## Cu1 Te5 [Cmmm, No. 65]
LDA results
volume of the unit cell (12 atoms): 332.6 Å³

## K1 S2 Tl1 [I4/mcm, No. 140]
HSEsol results
unit cell volume (Z = 4): 406.9 Å³

## Cu2 O11 Ta4 [Ama2, No. 40]
r2SCAN results
cell volume (Z = 4): 842.5 Å³
volume per atom: 12.39 Å³

## Bi2O2Te [I4/mmm]
MACE-MPA-0 (machine-learned potential) results
unit cell volume: 205.7 Å³
number of formula units Z: 2
volume per atom: 20.57 Å³

## Cr1 F6 Rb3 [Fm-3m, No. 225]
PBEsol results
conventional cell volume (40 atoms): 728.7 Å³

## BaPbZrHfO6 [Pmm2]
SevenNet-l3i5 (machine-learned potential) results
unit cell volume (Z = 1): 150.4 Å³

## Al1 Ge2 O6 Rb1 [P1, No. 1]
r2SCAN+rVV10 results
volume of the unit cell: 322.8 Å³
number of atoms in the cell: 20

## Fe1 Ga1 Mn1 Ti1 [P-43m, No. 215]
MACE-MPA-0 (machine-learned potential) results
cell volume V (Z = 4): 207.3 Å³
volume per atom: 12.96 Å³

## Cu15 O16 [C2/m, No. 12]
r2SCAN results
unit-cell volume: 659.7 Å³
number of atoms in the cell: 62

## Au4 Cu4 Sn1 [I4/m, No. 87]
PET-OMAD-S (machine-learned potential) results
remark: doubtful: it relaxed to a cell whose proportions differ from the given one's by over 8%
unit cell volume (18 atoms): 275.0 Å³

## F2 O2 Pt1 [P-1, No. 2]
vdW-DF-cx results
cell volume: 133.7 Å³
number of atoms in the cell: 10

## BiAlCl6 [R-3]
vdW-DF-cx results
conventional cell volume (hexagonal axes, 24 atoms): 574.4 Å³

## ScTeSe [Cm]
HSE06 results
unit cell volume: 291.1 Å³
number of formula units Z: 4
volume per atom: 24.26 Å³

## beta-SbO2 [C2/c, No. 15]
r2SCANh results
unit cell volume (24 atoms): 305.8 Å³

## In3GaSe2S2 [R3m]
MACE-MPA-0+D3(BJ) (machine-learned potential) results
unit-cell volume (hexagonal axes): 650.0 Å³
number of atoms in the cell: 24

## Ti6AlSi [P-6m2]
r2SCAN results
unit cell volume: 127.9 Å³
number of atoms in the cell: 8